Calculated properties

diiron phosphide (space group P-62m)
functional: r2SCAN
total magnetic moment per formula unit: 3.14 μB

Th2Bi (space group I4/mmm)
functional: r²SCAN+rVV10
magnetic moment: 0.00 μB per formula unit

NbReS<sub>2</sub>Se<sub>2</sub> (space group P3m1)
functional: PBE+D3(BJ)
magnetic moment per formula unit: 0.2 μB

Tl2GeO3 (space group P21/c)
functional: r2SCAN
magnetic moment per formula unit: 0.00 μB